Calculated properties

Q: What does DFT (r2SCAN) give for TaNb$_{2}$Mo$_{5}$ [I4/mmm]?
A: The resistivity times mean free path along worst axis is 8.51 ×10⁻¹⁶ Ω m².

Q: What does r2SCAN+rVV10 give for a (001)-oriented Zn$_{2}$Sn$_{2}$Sb$_{3}$P surface [C2] (a half layer of Sb termination above Zn)?
A: The surface energy is 0.7 J/m².